We ran DFT (PBEsol) on Cr1 O8 Rb1 S2 (P-3, #147) and found that its shear modulus (Hill average) is 25.26 GPa, its Young's modulus (Hill average) is 58.88 GPa, its elastic constant C11 is 85.16 GPa, its elastic constant C12 is 7.55 GPa, its elastic constant C13 is 16.71 GPa and its elastic constant C33 is 32.46 GPa.